DFT-PBEsol predicts that MgGeAs2 (space group P3m1) has a cell volume of 100.6 Å³ and a number of formula units Z of 1.
DFT-PBEsol gives TaAs (space group Pnma) a cell volume (8 atoms) of 138.5 Å³ and a volume per atom of 17.31 Å³.